Simulation summary

We ran DFT-r2SCAN on monoclinic SrNi2F6 (C2/m) and found that its conventional cell volume (18 atoms) is 248.7 Å³. When InAu (Pm-3m) is calculated with OFR2, the conventional cell volume (Z = 1) is 40.53 Å³ and the volume per atom is 20.26 Å³. When trigonal NiAuAl3 (P3m1) is calculated with DFT-r2SCAN, the conventional cell volume (5 atoms) is 76.60 Å³. When hexagonal zinc(II) selenide (ZnSe) (P6_3/mmc) is calculated with PBE+D3, the conventional cell volume is 75.85 Å³ and the number of formula units Z is 2.